Calculated properties

Formula & Symmetry & Functional & Remark & Highest zone-center phonon [cm⁻¹] \\
\hline
tetragonal Ag2SiP2 & I-42d & r2SCAN meta-GGA & without LO-TO splitting & 509 \\